First-principles data

Ti4CN3 in Pm-3m, cubic, (100)-oriented surface, Ti2N2 termination above Ti2CN
functional: r2SCAN meta-GGA
work function: 2.8 eV

Ru2NiCu5 in P3m1, (11-20) surface, 6.4 Å film
functional: GGA-PBEsol
work function: 4.7 eV